Simulation summary

r2SCAN+D3(BJ) gives a sheet of monoclinic CdClI [P21/m] (2-layer) a cleaving energy of 0.2 J m⁻².
rVV10 predicts that a sheet of monoclinic Sb4STe5 [Cm] (3-layer) has a cleaving energy of 0.4 J m⁻².